DFT results

- ordered Ba$_{0.5}$Sr$_{0.5}$Al$_2$O$_4$ (P1, #1): rigid-ion Morse (force field) Debye temperature from elastic constants 414.9 K
- magnesium gallium silicide Mg$_2$GaSi (P2$_1$/m, #11): DFT (r2SCAN) 450 nm reflectance 61 %, 550 nm reflectance 53 %, 633 nm reflectance 46 %, 650 nm reflectance 45 %
- barium palladium bismuth antimonide Ba$_4$PdBi$_2$Sb$_2$ (C2/m, #12): r²SCAN+rVV10 electron m* at 8° relative to [101] 0.47 m_0, electron mass parallel to the b-axis 1.1 m_0, electron m* at 17° relative to [10$\bar{1}$] 1.3 m_0
- Fe3O3(OH)3·H2O (P1): r²SCAN+U+rVV10 compression modulus 115 GPa
- Ba3Be3As2PH3 (R3): DFT-PBEsol polycrystalline longitudinal sound velocity 4.953 km s⁻¹, transverse sound velocity v$_t$ of the polycrystalline aggregate 3.047 km s⁻¹, Debye temperature from elastic constants 386.4 K
- palladium platinum antimonide Pd$_5$Pt$_6$Sb (Immm, #71): DFT (r2SCAN) Im ε$_{inter}$ at ħω = 0.5 eV 156, Im ε$_{inter}$ at ħω = 0.75 eV 75, Im ε$_{inter}$ at ħω = 1 eV 49, Im ε$_{inter}$ at ħω = 1.25 eV 37, Im ε$_{inter}$ at ħω = 1.5 eV 31, Im ε$_{inter}$ at ħω = 2 eV 21
- gold aluminum telluride AuAlTe$_2$ (I$\bar{4}$2d, #122): DFT (r2SCAN) lowest Γ-point phonon frequency excluding acoustic modes (imaginary reported as negative) 19.21 cm^-1
- MnPt$_2$Cd intermetallic (P4/mmm, #123): PET-OMat-S (machine-learned potential) arithmetic mean of the Voigt and Reuss shear moduli 52.68 GPa, E$_{VRH}$ 141.2 GPa, highest Gamma-point phonon wavenumber of the calculated cell 240.9 cm^-1, Poisson's ratio from the Hill-averaged bulk and shear moduli 0.340, polycrystalline longitudinal sound velocity 3.908 km s⁻¹, transverse sound velocity v$_t$ of the polycrystalline aggregate 1.923 km s⁻¹
- PrZn2Al2 (I4/mmm): DFT (r2SCAN) rigidity modulus 56.2 GPa, Young's modulus of elasticity 138 GPa, Poisson ratio (ν) 0.23, mass density 5.63 g/cm3, B 84.4 GPa, A$_U$ 0.48
- rubidium neptunium fluoride Rb$_5$NpF$_9$ (Cmc2$_1$, #36): r²SCAN+U μ_0M_s 0.12 T
- titanite-type CaGe$_2$O$_5$ (C2/c, #15): mBJ calculated band gap 4.77 eV
- ordered CuGaSe$_{0.5}$S$_{1.5}$ (C2, #5), sulfur monovacancy, 4c site (0.25, 0.24, 0.25): hybrid DFT (HSE06) (remark: further charges may be stable) (0/-) level relative to the valence band maximum 1.59 eV, (0/-) level's depth below the conduction band minimum 0.35 eV, (-/2-) level relative to the valence band maximum 1.72 eV, (-/2-) level's depth below the conduction band minimum 0.22 eV
- C$_{10}$H$_{10}$Br$_6$CuN$_2$ (P$\bar{1}$, #2): r²SCAN+rVV10 shifted to the HSE06 gap refractive index at 589 nm in a direction 49° from the a axis 1.84, refractive index at 589 nm at 19° to the c axis 1.95, index of refraction at 39° to the b-axis for a wavelength of 589 nm 2.03
- amorphous Co$_{70}$B$_{25}$Ga$_5$ alloy: DFT (r2SCAN) (remark: a learned potential made the glass) harmonic lattice specific heat C$_V$ at 500 K 0.492 J/(g K), harmonic lattice specific heat C$_V$ at 600 K 0.502 J/(g K)
- Y$_3$Zr$_4$ intermetallic (P6$_3$/m, #176): DFT (r2SCAN) rigidity modulus 27.8 GPa, Young's modulus of elasticity 72.8 GPa, Poisson ratio (ν) 0.31, mass density 5.55 g/cm3, B 64.4 GPa, A$_U$ 0.08
- ClO$_2$GeF$_5$ (C222$_1$, #20): DFT (r2SCAN) powder d$_{eff}$ 2.67 pm/V, maximum second-order NLO coefficient d for co-polarized fundamental and SH waves 3.64 pm/V, Miller's ratio 0.844 pm/V